| Compound | Symmetry | Theory | Result |
|---|---|---|---|
| wurtzite CdTe | P63mc | Stillinger-Weber (force field) | cell volume (Z = 2) 137.7 Å³ |
| BaCu2GeS4 | P3_121, no. 152 | DFT-PBEsol | unit cell volume 503.5 Å³; number of formula units Z 3; volume per atom 20.98 Å³ |
| LaPtCuSn2 | P2_1/m, no. 11 | DFT-r2SCAN | volume of the conventional unit cell 221.5 Å³; number of atoms in the cell 10 |
| CH8N3O4PS | C2/c | r2SCAN+rVV10 | unit cell volume (144 atoms) 1362 Å³ |
| CoNi2Al3 | C2/m, no. 12 | EAM (force field) | volume of the unit cell 137.5 Å³; number of atoms in the cell 12; volume per atom 11.46 Å³ |
| Ga2PAs | P21/m | DFT-r2SCAN | volume of the unit cell 173.6 Å³; number of formula units Z 2 |
| TiMnCoPt | Pmmm | MACE-MPA-0 (machine-learned potential) | unit cell volume 54.78 Å³; number of atoms in the cell 4 |
| lead(II) oxide | P6_3/mmc, no. 194 | PET-OMat-S (machine-learned potential) | unit cell volume (4 atoms) 72.06 Å³ |
| LaPdGaAl2 | Imm2, no. 44 | DFT-PBEsol | unit cell volume (Z = 2) 198.5 Å³; volume per atom 19.85 Å³ |
| Ti2Zn3Si | Cmcm | DFT-PBEsol | volume of the conventional unit cell 341.8 Å³; number of atoms in the cell 24; volume per atom 14.24 Å³ |
| KSrBi | P4/nmm, no. 129 | DFT-r2SCAN | cell volume V (Z = 2) 276.7 Å³ |
| Rb2K2BeAs2 | R-3m, no. 166 | DFT-PBEsol | unit-cell volume (hexagonal axes) 748.0 Å³; number of atoms in the cell 21 |